First-principles data

[a calculation of effective masses (r2SCAN on HSE06's structure, without spin-orbit coupling)] AlSi3As (Cc): lowest hole effective mass in any crystal direction = 0.22 m_e, largest principal effective mass of holes = 0.75 m_e, separation ΔE between the top valence band and the next lower band at the hole band edge = 0.00 eV, minimum interband spacing to the next-higher band over near-edge electron states = 0.18 eV, smallest energy separation to the next band among states near the valence band maximum = 0.00 eV, energy of the lowest opposite-spin conduction state above the conduction band minimum = 0.00 eV